copper zinc indium sulfide (Cu2ZnIn2S5) [Cm, No. 8], holes by HSE06 with spin–orbit coupling => 300 K Seebeck coefficient when doped to 1e+18 carriers per cubic centimeter 521 μV K⁻¹, 300 K Seebeck coefficient when doped to 1e+19 carriers per cubic centimeter 322 μV K⁻¹, 300 K Seebeck coefficient when doped to 1e+20 carriers per cubic centimeter 129 μV K⁻¹, 300 K Seebeck coefficient when doped to 1e+21 carriers per cubic centimeter 34 μV K⁻¹
RbSb2Se4 [P-1, No. 2], holes by r2SCAN with spin–orbit coupling (remark: The undoped crystal's own electrons and holes change the coefficient by 10 μV/K or more up to 10¹⁸ per cm³ at 900 K, and the second set's often at heavier doping and lower temperature too. Those values hang on the gap, and on giving electrons and holes the same relaxation time. r2SCAN usually makes a gap too narrow. HSE06 gives these bands a gap of 1.56 eV) => 300 K Seebeck coefficient when doped to 1e+18 carriers per cubic centimeter 540 μV K⁻¹, 300 K Seebeck coefficient when doped to 1e+19 carriers per cubic centimeter 342 μV K⁻¹, 300 K Seebeck coefficient when doped to 1e+20 carriers per cubic centimeter 154 μV K⁻¹, 300 K Seebeck coefficient when doped to 1e+21 carriers per cubic centimeter 41 μV K⁻¹